DFT results

Zr5Fe4Ag (P4/mmm)
functional: r2SCAN
remark: With all its spins parallel, the crystal lies 3.3 meV per spin above this order in r2SCAN, which is far less than in the model. So its spins don't follow the model, and none of these values can be relied on
Néel temperature TN: 500 K
TMF: 745 K
Weiss constant θ: 611 K

GaCrTe3 (#11)
functional: r2SCAN+rVV10
Néel temperature TN: 119 K
TMF: 257 K
Weiss constant θ: 188 K
energy span of the magnon dispersion: 70 meV
spin-wave velocity along the fastest direction: 8.8 km/s

NaFeF4 (#14)
functional: r2SCAN+U
Néel temperature TN: 110 K
TMF: 272 K
Weiss constant θ: -280 K
energy span of the magnon dispersion: 28 meV
spin-wave velocity along the fastest direction: 12 km/s
lab value: Néel temperature 111.5 K (powder, Mössbauer spectroscopy), Curie-Weiss temperature -325 K (powder, fit above 450 K, magnetic susceptibility)

MgCoP2O7 (#5)
functional: r2SCAN+U
Néel temperature TN: 4.7 K
TMF: 6.8 K
Weiss constant θ: -6.4 K
energy span of the magnon dispersion: 1.2 meV
spin-wave velocity along the fastest direction: 0.82 km/s
slowest magnon speed: 0.19 km/s

MoOF (#156)
functional: r2SCAN+U+rVV10
Néel temperature TN: 108 K
TMF: 137 K
Weiss constant θ: 1.4 K
energy span of the magnon dispersion: 29 meV
spin-wave velocity along the fastest direction: 7.1 km/s
slowest magnon speed: 4.9 km/s

CrGe2F6 (#15)
functional: r2SCAN+U+rVV10
Néel temperature TN: 8.3 K
TMF: 21 K
Weiss constant θ: 17 K
energy span of the magnon dispersion: 5.1 meV
spin-wave velocity along the fastest direction: 0.34 km/s
slowest magnon speed: 0.18 km/s

CaMoSiO5 (#15)
functional: r2SCAN+U
Néel temperature TN: 60 K
TMF: 231 K
Weiss constant θ: 212 K
energy span of the magnon dispersion: 120 meV
spin-wave velocity along the fastest direction: 6.3 km/s
slowest magnon speed: 1.1 km/s

LiCoAsO4 (#62)
functional: r2SCAN+U
Néel temperature TN: 28 K
TMF: 43 K
Weiss constant θ: -56 K
energy span of the magnon dispersion: 9.0 meV
spin-wave velocity along the fastest direction: 3.0 km/s
slowest magnon speed: 2.2 km/s

BaFeRhAs2 (#119)
functional: r2SCAN
Néel temperature TN: 254 K
TMF: 539 K
Weiss constant θ: -770 K
energy span of the magnon dispersion: 112 meV
spin-wave velocity along the fastest direction: 60 km/s

Li2CaIrCl8 (#2)
functional: r2SCAN+rVV10
Néel temperature TN: 14 K
TMF: 33 K
Weiss constant θ: -20 K
energy span of the magnon dispersion: 20 meV
spin-wave velocity along the fastest direction: 13 km/s
slowest magnon speed: 1.1 km/s

Ni5HfO4(BO3)2 (#62)
functional: r2SCAN+U
Néel temperature TN: 52 K
TMF: 140 K
Weiss constant θ: -26 K
energy span of the magnon dispersion: 44 meV
spin-wave velocity along the fastest direction: 3.9 km/s
slowest magnon speed: 1.8 km/s

V3Cr2Ga (#123)
functional: r2SCAN
remark: The state that began with all its spins parallel has lost its moments, and lies 26 meV per spin above this order in r2SCAN, which is far less than parallel spins do in the model. So its spins don't follow the model, and none of these values can be relied on
Néel temperature TN: 1390 K
TMF: 2050 K
Weiss constant θ: -4260 K
energy span of the magnon dispersion: 753 meV
spin-wave velocity along the fastest direction: 180 km/s
slowest magnon speed: 140 km/s

Mg2MnO4 (#65)
functional: r2SCAN+U
Néel temperature TN: 29 K
TMF: 91 K
Weiss constant θ: 74 K
energy span of the magnon dispersion: 35 meV
spin-wave velocity along the fastest direction: 1.5 km/s
slowest magnon speed: 0.58 km/s

GdI3 (C2/m)
functional: r2SCAN+rVV10
Néel temperature TN: 1.8 K
TMF: 3.7 K
Weiss constant θ: -4.3 K
energy span of the magnon dispersion: 0.28 meV
spin-wave velocity along the fastest direction: 0.13 km/s
slowest magnon speed: 0.04 km/s

FeNiGaAl (Pmmm)
functional: r2SCAN
Néel temperature TN: 1080 K
TMF: 1300 K
Weiss constant θ: -423 K
energy span of the magnon dispersion: 496 meV
spin-wave velocity along the fastest direction: 160 km/s
slowest magnon speed: 120 km/s

CaVP2O7 (P-1)
functional: r2SCAN+U
Néel temperature TN: 4.4 K
TMF: 38 K
Weiss constant θ: -32 K
energy span of the magnon dispersion: 3.8 meV
spin-wave velocity along the fastest direction: 1.3 km/s
slowest magnon speed: 0.78 km/s